Simulation summary

| formula | symmetry | system | theory | remark | result |
|---|---|---|---|---|---|
| LaLuV₂O₈ | I4̄m2, No. 119 | (100)-plane biaxial strain: -0.8% | r²SCAN | - | c 6.338 Å; ρ_calc 5.438 g cm⁻³; average nearest-neighbor distance 1.816 Å; minimum first-shell coordination distance d_min of La 2.370 Å; longest La bond length in the first coordination shell 2.532 Å; εzz (z normal to the (100) plane) 0.451 % |
| CsCl-type ErZn | - | - | r²SCAN | metallic, and in good metals electrons carry most of the heat | bulk/shear modulus ratio 1.79; P-wave velocity VP 3.71 km s⁻¹; speed of sound (transverse waves) 2.10 km s⁻¹; average speed of sound 2.33 km s⁻¹; Debye temperature (ΘD) 249 K; minimum phonon thermal conductivity 0.57 W/(m·K) |
| Ba₈RhPd₂Ag | P2/m, No. 10 | - | r²SCAN | - | mean Bader basin volume V_Bader of Ba 43.2 Å³; mean Bader basin volume V_Bader of Rh 47.8 Å³; mean Bader basin volume V_Bader of Pd 48.6 Å³; mean Bader basin volume V_Bader of Ag 54.2 Å³ |
| La2Ir4Ga3Sb | P-4m2 | - | r²SCAN | - | elastic constant C11 195 GPa; elastic constant C12 113 GPa; elastic constant C13 118 GPa; elastic constant C33 212 GPa; elastic constant C44 36.1 GPa; elastic constant C66 34.3 GPa |
| Y₃MgNi₈ | R3m, No. 160 | - | r²SCAN | - | principal EFG component Vzz at the Mg site -0.07 ×10²¹ V/m²; ηQ(Mg) 0.00; Mg quadrupolar coupling constant CQ (absolute value) 0.329 MHz; highest nuclear quadrupole resonance frequency of magnesium 0.099 MHz |
| BeSnAsP | Cc, No. 9 | - | r²SCAN+SOC | The undoped crystal's own electrons and holes change the coefficient by 10 μV/K or more up to 10¹⁸ per cm³ at 900 K, and the second set's often at heavier doping and lower temperature too. Those values hang on the gap, and on giving electrons and holes the same relaxation time. r2SCAN usually makes a gap too narrow. HSE06 gives these bands a gap of 1.34 eV | S (undoped, highest-σ direction, 600 K) 159 μV/K; S (undoped, highest-σ direction, 900 K) 70 μV/K; thermoelectric power of the undoped crystal along its second-best conducting axis at 600 K -322 μV/K; thermoelectric power of the undoped crystal along its second-best conducting axis at 900 K -175 μV/K; intrinsic thermopower along the third most conductive direction at 600 K 257 μV/K; intrinsic thermopower along the third most conductive direction at 900 K 245 μV/K |
| Ta₂CoB₂ | P4/mbm, No. 127 | nonmagnetic calculation | r²SCAN | - | ρ_calc 13.35 g cm⁻³; cohesive energy per atom 7.24 eV/atom; total density of states (TDOS) at EF 0.729 per eV per atom |
| CsBr₂F | P4/mmm, No. 123 | - | r²SCAN+rVV10 | - | mean Bader charge on cesium atoms 0.89 e; mean Bader charge on bromine atoms -0.06 e; mean Bader charge on fluorine atoms -0.77 e |
| DyAu₂Al₂ | P4/nmm, No. 129 | - | r²SCAN | - | wavelength at the reflectance minimum 410 nm; reflectance at the dip 38 % |
| FeCoIr₂ | I4/mmm, No. 139 | - | r²SCAN | - | calculated band-gap energy (incl. SOC) 0.00 eV |
| CsZnAlAs₂ | Cmme, No. 67 | - | HSE06 | - | calculated VBM–CBM gap 1.51 eV |
| Ti₆InGa | Pm3̄, No. 200 | - | r²SCAN | - | Ga 4s orbital occupancy per atom 1.2; gallium 4s band centre (filled states only, Fermi level at zero) -6.89 eV; Ga 4p orbital occupancy per atom 2.8; gallium 4p band centre (filled states only, Fermi level at zero) -2.45 eV |
| Mo(110) on Y2O3(110) (bixbyite structure) | - | - | r²SCAN+rVV10 with HSE06 band edges | - | electron Schottky barrier 2.00 eV |
| CaLa₁₄Mg | P4/mmm, No. 123 | - | r²SCAN | - | total magnetic moment per atom 0.00 μB/atom |
| TiTa₂SiC₄ | P3m1, No. 156 | - | PBEsol+DMFT | - | largest long-lived d-shell local moment in the paramagnetic state 0.043 μB; largest equal-time local magnetic moment of any d shell 1.460 μB; mass enhancement m*/m 1.013 |
| Ni₂CoGa | I4/mmm, No. 139 | - | r²SCAN+SOC | - | spin-only saturation magnetization μ₀M_s 0.57 T |
| AlTa6C3S6 | C2/m | - | r²SCAN | - | Al 3p orbital occupancy per atom 1.7; Ta 5d orbital occupancy per atom 3.8; C 2p orbital occupancy per atom 3.3; carbon 2p band centre (filled states only, Fermi level at zero) -5.25 eV; S 3p orbital occupancy per atom 4.6; sulfur 3p band centre (filled states only, Fermi level at zero) -4.58 eV |
| GdO(IO₃) | Pca2₁, No. 29 | - | r²SCAN+rVV10 | - | hole mass parallel to the c-axis 1.2 m_e; a-axis hole mass mh,a 2.8 m_e |
| Rb₂Cu₃NpF₁₂ | C2, No. 5 | - | r²SCAN+rVV10 | - | E above hull 71 meV atom⁻¹; cohesive energy per atom 4.35 eV/atom; ρ_calc 4.93 g cm⁻³; spin-orbit-corrected formation energy per atom -2.695 eV/atom |
| TaMnFeSi | F4̄3m, No. 216 | - | r²SCAN | - | E above hull 126 meV atom⁻¹; cohesive energy per atom 5.44 eV/atom; ρ_calc 10.92 g cm⁻³; spin-orbit-corrected formation energy per atom -0.312 eV/atom |
| TiTa₂Nb₃C₃ | R3, No. 146 | - | HSE12 | - | density of states N(E) averaged over approximately EF ± 0.2 eV 0.272 states/eV per atom |
| AlB2-type ZrB₂ | P6/mmm, No. 191 | conduction electrons | HSE06+SOC | - | Seebeck coefficient at 900 K and a carrier concentration of 1e+18 cm⁻³ -29 μV/K; Seebeck coefficient at 900 K and a carrier concentration of 1e+19 cm⁻³ -29 μV/K; Seebeck coefficient at 900 K and a carrier concentration of 1e+20 cm⁻³ -29 μV/K; Seebeck coefficient at 900 K and a carrier concentration of 1e+21 cm⁻³ -26 μV/K |
| Ga₅C₄ | P2₁/c, No. 14 | - | r²SCAN | - | volume per atom 15.5 Å3/atom |
| CuAgZn₂(102) | P4/mmm, No. 123 | Zn termination above CuAg | r²SCAN | - | E_surf 1.14 J/m² |
| Na₃AmTa₄O₁₂ | Amm2, No. 38 | - | r²SCAN | - | magnitude of the Am spin magnetic moment with spin-orbit coupling 5.94 μB; total spin moment M_spin with spin–orbit coupling (SOC) 6.27 μB per formula unit |
| MgIn₂HfO₆ | R3, No. 146 | - | r²SCAN | - | rms vibrational amplitude of magnesium along a single axis at T = 298 K 0.074 Å; rms vibrational amplitude of indium along a single axis at T = 298 K 0.065 Å; rms vibrational amplitude of hafnium along a single axis at T = 298 K 0.061 Å; rms vibrational amplitude of oxygen along a single axis at T = 298 K 0.074 Å |
| Sr₂RhZn₃Ge₄ | P4̄m2, No. 115 | - | r²SCAN | - | volume per atom 19.9 Å3/atom |
| Sc₈Hf₆N₉ | R3̄m, No. 166 | - | r²SCAN | - | ρ_calc 8.15 g cm⁻³; energy above the convex hull of competing phases 25 meV atom⁻¹; cohesive energy per atom 6.63 eV/atom; total density of states (TDOS) at EF 0.17 per eV per atom |
| Sc₂SiS | Cmcm, No. 63 | - | r²SCAN | - | principal EFG component Vzz at the Si site -2.76 ×10²¹ V/m²; ηQ(Si) 0.15; principal EFG component Vzz at the S site -1.28 ×10²¹ V/m²; ηQ(S) 0.33; S quadrupolar coupling constant CQ (absolute value) 2.14 MHz; highest nuclear quadrupole resonance frequency of sulfur 1.09 MHz |
| CaZrPb₂O₆ | F4̄3m, No. 216 | - | PBEsol | - | electron effective mass m* 0.34 m_e |
| TlAgS₃ | Pnma, No. 62 | - | r²SCAN+rVV10 | - | E above hull 66 meV atom⁻¹; cohesive energy per atom 3.07 eV/atom; ρ_calc 5.71 g cm⁻³; spin-orbit-corrected formation energy per atom -0.093 eV/atom |
| CoMnSe₂ | P4̄m2, No. 115 | - | r²SCAN+rVV10 | may be too low, without LO-TO splitting | frequency of the highest phonon mode 266 cm^-1 |